Computed values

With HSE06 hybrid DFT, we obtain for β-thallium triborate a calculated least direct gap of 5.58 eV, a calculated band gap with spin-orbit coupling of 5.00 eV and a calculated least direct gap with spin-orbit coupling of 5.20 eV.
With HSE06 hybrid DFT, we obtain for Nb3La2O8S2 (No. 58) a calculated least direct gap of 1.53 eV and a calculated band gap with spin-orbit coupling of 1.53 eV.